DFT results

Within DFT-r2SCAN, monoclinic PtGeIr2S4 (space group Cc) is found to have a magnetic moment of 0.0 μB per atom.

Within DFT-PBEsol, tetragonal CoNi2Rh2IrPt4 (space group P4mm) (remark: the magnetic order is undecided) is found to have a magnetic moment of 0.0 μB per atom.

Within DFT-r2SCAN, EuAu (space group Cmcm) (-0.8% biaxial strain in the (001) plane) is found to have a magnetic moment of 3.6 μB per atom.

Within DFT-r2SCAN, trigonal CaMgCdP2 (space group P3m1) is found to have a magnetic moment of 0.0 μB per atom.

trigonal gallium(III) nitride (space group P3m1) was studied in DFT-HSE06, where its magnetic moment equals 0.0 μB per atom.

cubic tetracobalt nitride (space group Pm-3m) (-1% axial strain in the [001] direction) was studied in MS-PBEl, where its magnetic moment equals 1.3 μB per atom.

triclinic MgSc2VO6 (space group P1) was studied in r2SCAN+U, where its magnetic moment equals 0.1 μB per atom.

Within r2SCAN+U, Cs2NaCoF6 (space group C2/m) is found to have a magnetic moment of 0.4 μB per atom.